Computed values

Q: What does r²SCAN+U give for Ce3PuO8 [Cmmm]?
A: The unit-cell volume is 320.4 Å³, the number of atoms in the cell is 24 and the volume per atom is 13.35 Å³.